DFT results

GGA-PBEsol run on Mg2YPd2 (#139) finished: lowest zone-center optical phonon frequency (negative if imaginary) = 94.07 cm-1
r2SCAN+rVV10 run on BaAu2VSe4 (#23) finished: total magnetic moment per atom = 0.00 μB/atom
r²SCAN run on V3NiRu4 (#139) finished: Bader partial charge averaged over V sites = 1.16 e, Bader partial charge averaged over Ni sites = -0.11 e, Bader partial charge averaged over Ru sites = -0.84 e
r2SCAN + SOC run on ZnGaAsS (#160), n-type conduction finished: thermopower at 600 K for a doping level of 1e+18 cm⁻³ = -332 uV/K, thermopower at 600 K for a doping level of 1e+19 cm⁻³ = -155 uV/K, thermopower at 600 K for a doping level of 1e+20 cm⁻³ = -81 uV/K
r2SCAN+rVV10 with HSE06 band edges run on K4BeP2 (#166), potassium vacancy (V(K)), Wyckoff position 6c at (0, 0, 0.21) (remark: further charges may be stable) finished: (0/1-) level relative to the valence band maximum = 0.77 eV, (0/1-) level's depth below the conduction band minimum = 1.12 eV
r2SCAN+rVV10 run on C13H13AgN4O4S (#2) finished: atomic volume = 9.8 Å^3/atom
GGA-PBEsol run on MgZr2Au3 (P4/mmm), on the lattice of MgTi2Au3 finished: computed E_gap = 0.00 eV
r2SCAN+rVV10 with HSE06 band edges run on AgZn2AlTe4 (#121), silver antisite on the zinc site (Ag(Zn)), at the chemical potential limit most favorable to the defect finished: defect formation energy ΔH_D,q (q = 0, E_F = E_V) = 0.74 eV, defect formation energy ΔH_D,q (q = -1, E_F = E_V) = 0.91 eV
r²SCAN run on BaSr7Ca4 (Cm) finished: atomic volume = 52.7 Å^3/atom
r²SCAN run on ordered zinc-blende SiGe, diffusion of interstitial tantalum, q = +1, unpaired electrons: 2 finished: energy barrier for migration in three dimensions = 2.03 eV
r2SCAN+rVV10 run on C24H32Cl2N8O2Pt (#2) finished: energy above the convex hull = 264 meV atom⁻¹, E_coh per atom = 4.62 eV atom⁻¹, crystal density = 1.81 g cm⁻³, formation energy with SOC = -0.088 eV atom⁻¹
r2SCAN+U run on low-temperature clinopyroxene LiVSi2O6 finished: electron effective mass = 48.00 m0
r²SCAN run on RbHgBeF6 (#5) finished: computed E_g^dir = 0.83 eV, computed electronic band gap E_g with SOC included = 0.69 eV
r²SCAN run on Al4NP2As (#25), -0.5% [001] uniaxial strain finished: lattice parameter a = 3.735 Å, b-axis lattice constant = 3.738 Å, c-axis length = 10.24 Å, crystal density = 3.006 g cm⁻³, average distance from each atom to its closest neighbor = 2.231 Å, min. As–1NN distance = 2.388 Å
phonons at Γ and the response to a field (r2SCAN+rVV10) run on HgS (mercury(II) sulfide) (#62), temperature: 900, bands: hse06, carriers: electrons, doping: 19 finished: DC dielectric constant specified in the AMSET settings = 23.3, ħω_po = 19 meV
r²SCAN run on Ta2Ge(101) surface (#140), outermost layer Ta, subsurface Ge finished: γ_surf = 2.20 J/m^2
PBEsol+DMFT run on Mg6MnGa2 (#189) (remark: not the ground state) finished: largest paramagnetic-state d-shell local moment at long times = 3.445 μB, largest unscreened (instantaneous) d-shell local moment = 3.563 μB
r2SCAN with HSE06 band edges run on Pb2(BO3)Br (P321), O on Br's site, in the growth that favours it most finished: defect formation energy ΔH_D,q (q = +1, E_F = E_V) = 1.27 eV, defect formation energy ΔH_D,q (q = 0, E_F = E_V) = 2.21 eV, defect formation energy ΔH_D,q (q = -1, E_F = E_V) = 3.52 eV
r2SCAN+rVV10 run on Ba6Bi2NS (#225) finished: Bader partial charge averaged over Ba sites = 1.21 e, Bader partial charge averaged over Bi sites = -1.94 e, Bader partial charge averaged over N sites = -1.90 e, Bader partial charge averaged over S sites = -1.51 e
r2SCAN+rVV10 run on Ca3Cd2As2Se2 (#166) finished: atomic volume = 24.8 Å^3/atom
r2SCAN+rVV10 with HSE06 band edges run on film of Pt(111) [Fm-3m] on La2O2S(01-11) [P-3m1] (remark: this method failed a lab check: a barrier's change between two metals on one substrate) finished: n-type Schottky barrier height = 2.22 eV, p-type Schottky barrier height = 1.86 eV
r2SCAN+D3(BJ) run on alpha-selenious anhydride, (001) biaxial strain, ε = -3% (remark: without LO-TO splitting) finished: maximum zone-center phonon frequency (no LO-TO splitting) = 946 cm-1
r²SCAN run on CaCuSi (#194) finished: atomic volume = 20.1 Å^3/atom
HSE06+D3 run on C3H5AuClN (P21/m) finished: computed smallest valence-to-conduction band gap at the same k-point = 5.042 eV